We ran r²SCAN+rVV10 on LaRhTe (F-43m) and found that its bulk modulus is 97 GPa.
We ran DFT-r2SCAN on monoclinic CsYBeF$_{6}$ (P2$_{1}$/m) and found that its electrons per atom (filled shells, Cs 5p) is 5.9, its band centre from the valence band top (filled shells, Cs 5p) is -3.86 eV, its electrons per atom (filled shells, Y 4d) is 0.9, its band centre from the valence band top (filled shells, Y 4d) is -2.17 eV, its electrons per atom (filled shells, F 2p) is 5.6 and its band centre from the valence band top (filled shells, F 2p) is -1.35 eV.
We ran r²SCAN+U on trigonal CrRhAsO$_{6}$ (P$\bar{3}$1c) and found that its bulk over shear modulus is 1.84, its longitudinal sound speed is 8.03 km/s, its transverse sound speed is 4.51 km/s, its mean sound speed is 5.01 km/s, its Debye temperature is 702 K and its minimum lattice thermal conductivity is 2.1 W/(m K).
When tetragonal Y$_{5}$Te (P4/mmm) is calculated with DFT-PBEsol, the lowest optical phonon at the zone centre (negative if imaginary) is 59.45 cm⁻¹.
When Ru3Zn (P-6m2) is calculated with DFT-r2SCAN, the formation energy is -0.02 eV/atom.
When orthorhombic Ca$_{2}$MgIn$_{3}$ (Fmmm) is calculated with DFT-r2SCAN, the colour CIELAB (L*) is 83, the colour CIELAB (a*) is -1, the colour CIELAB (b*) is 5 and the colour CIELAB (C*) is 5.
When monoclinic CsAgWS$_{4}$ (P2$_{1}$/m) is calculated with r²SCAN+rVV10, the nearest neighbours (W–S) is 2.19 Å, the nearest neighbours (Ag–S) is 2.48 Å and the nearest neighbours (Cs–S) is 3.47 Å.
We ran r²SCAN with HSE06 band edges on a Ti dopant on a Nb site in rhombohedral Ca$_{2}$LaNbO$_{6}$ (R3) and found that its unpaired electrons (charge +2) is 1, its unpaired electrons (charge +1) is 0.00, its unpaired electrons (charge 0) is 1 and its unpaired electrons (charge -1) is 0.00.
We ran DFT-HSE06 on K2AmTe3O12 (R-3m) and found that its calculated least direct gap is 3.25 eV.
When trigonal CrCmPoO$_{6}$ (P$\bar{3}$1c) is calculated with DFT-r2SCAN, the calculated least direct gap is 0.54 eV.
We ran r²SCAN + SOC on holes in Cd5ZnO6 (C2/m) (remark: The undoped crystal's own electrons and holes change the coefficient by 10 μV/K or more up to 10¹⁹ per cm³ at 300 K, up to 10²⁰ at 600 K and up to 10²⁰ at 900 K, and the second set's often at heavier doping and lower temperature too. Those values, of which some even have their sign reversed, hang on the gap, and on giving electrons and holes the same relaxation time. r2SCAN usually makes a gap too narrow. HSE06 gives these bands a gap of 1.02 eV) and found that its highest power factor over relaxation time (300 K) is 67 ×10¹⁰ W/(m K² s), its highest power factor over relaxation time (600 K) is 110 ×10¹⁰ W/(m K² s) and its highest power factor over relaxation time (900 K) is 130 ×10¹⁰ W/(m K² s).
We ran DFT-r2SCAN on orthorhombic Ba$_{2}$NpO$_{3}$N (Immm) and found that its energy above hull is 11 meV/atom, its cohesive energy is 5.84 eV/atom, its density is 7.44 g/cm³ and its formation energy with spin-orbit coupling is -2.752 eV/atom.
We ran r²SCAN+rVV10 on orthorhombic CsEuZnTe$_{3}$ (Cmcm) and found that its formation energy is -1.19 eV/atom.
We ran DFT-r2SCAN on cubic Gd$_{3}$ZnO (Pm$\bar{3}$m) and found that its absorption of a small sphere in water (400 to 700 nm) is 20 μm²/μm³ and its absorption of a small sphere in water (700 to 1350 nm) is 6.3 μm²/μm³.
We ran DFT-HSE06 on rhombohedral La$_{2}$MgNbO$_{6}$ (R$\bar{3}$) and found that its sizes of the largest moments within atomic spheres (Nb) is 0.42 μB.
We ran DFT-r2SCAN on monoclinic Ru$_{2}$Ir$_{3}$ (P2$_{1}$/m) and found that its plasma frequency is 7.24 eV, its rms Fermi velocity is 5.44 ×10⁵ m/s, its resistivity times mean free path is 5.55 ×10⁻¹⁶ Ω m², its lowest plasma frequency is 6.87 eV, its highest plasma frequency is 7.72 eV and its resistivity times mean free path along best axis is 4.41 ×10⁻¹⁶ Ω m².
We ran r²SCAN+rVV10 on Imm2 Cu2SnTe3(101) on Fm-3m NiSi2(111) and found that its work of separation is 1.13 J/m², its shortest distance across is 2.40 Å and its contact potential is -0.14 eV.
When Pt2NiCuAl2 (R3m) (+2.25% shear strain between [1-100] and [11-20]) is calculated with DFT-r2SCAN (remark: without LO-TO splitting), the highest zone-center phonon frequency is 330 cm-1.
When monoclinic Ba$_{4}$RhO (P2/m) is calculated with r²SCAN+rVV10, the energy above hull is 67 meV/atom, the cohesive energy is 3.93 eV/atom and the density is 4.88 g/cm³.
We ran SevenNet-0 (machine-learned potential) on orthorhombic BaFe$_{2}$Ga$_{5}$ (Immm) and found that its bulk modulus is 32 GPa.
When orthorhombic Hf$_{3}$BN$_{2}$ (Immm) is calculated with DFT (LDA), the shear modulus is 184 GPa and the Young's modulus is 446 GPa.
We ran vdW-DF on a (100)-oriented tetragonal LuCuAs$_{2}$ surface (P4/nmm) (film thickness 9.5 Å) and found that its density of states within about 0.2 eV of the Fermi level is 0.338 states/eV per atom.
We ran r²SCAN+U on rhombohedral MgNiF$_{6}$ (R$\bar{3}$) and found that its energy above hull is 0.0 meV/atom and its density is 3.73 g/cm³.
When the O self-interstitial in low-temperature La$_{2}$WO$_{6}$ (at the defect's most favorable μ limit) is calculated with r²SCAN with HSE06 band edges (remark: further charges may be stable), the formation energy with Fermi level at valence band top (charge +2) is -0.69 eV, the formation energy with Fermi level at valence band top (charge +1) is 0.66 eV, the formation energy with Fermi level at valence band top (charge 0) is 1.84 eV and the formation energy with Fermi level at valence band top (charge -2) is 6.60 eV.
We ran r²SCAN+rVV10 on Ga$_{2}$O$_{3}$(100) (C2/m) with an YB$_{6}$(110) (Pm$\bar{3}$m) overlayer and found that its shortest distance across is 1.54 Å and its interface dipole is 1.90 eV.
When hexagonal Y$_{3}$Mg$_{3}$Pt$_{2}$Au (P$\bar{6}$2m) is calculated with DFT-r2SCAN, the states at Fermi level with spin-orbit coupling is 0.77 per eV per atom.
When monoclinic AlGa$_{3}$PAsSb$_{2}$ (Pm) is calculated with r²SCAN+D4, the mean electron effective mass is 0.14 m_e.
When trigonal Hf$_{3}$TiC$_{2}$As$_{2}$ (P3m1) is calculated with DFT-r2SCAN, the band centre from the Fermi level (filled shells, As 4s) is -11.22 eV, the electrons per atom (filled shells, As 4p) is 3.8 and the band centre from the Fermi level (filled shells, As 4p) is -3.20 eV.
We ran r²SCAN+rVV10 on Hf$_{0.69}$Nb$_{0.25}$Bi$_{0.06}$O$_{2.1}$ glass (remark: a learned potential made the glass; this method failed its lab check; its conductivities tend to be low) and found that its Allen-Feldman thermal conductivity (600 K) is 0.891 W/(m K).
When Ba4SbP (P4/mmm) is calculated with DFT-r2SCAN, the density is 4.631 g/cm³, the mean distance to the nearest neighbour is 3.381 Å, the lattice constant a is 5.612 Å, the lattice constant c is 7.993 Å and the mean distance from the Sb site to its 8 nearest neighbours is 3.548 Å.
When tetragonal FrAgCuPo$_{2}$ (I$\bar{4}$m2) is calculated with DFT-PBEsol, the density of states within about 0.2 eV of the Fermi level is 0.393 states/eV per atom, the shear modulus (Hill average) is 7.61 GPa, the Young's modulus (Hill average) is 20.78 GPa, the elastic constant C11 is 38.87 GPa, the elastic constant C12 is 19.52 GPa and the elastic constant C13 is 20.96 GPa.
When cubic La$_{2}$O$_{3}$ (Ia$\bar{3}$) is calculated with r²SCAN shifted to the HSE06 gap, the onset of direct absorption at 10 per μm is 5.67 eV, the direct absorption at 589 nm is 0.00 per μm and the efficiency of an ideal solar cell 0.5 μm thick by direct absorption is 0.0 %.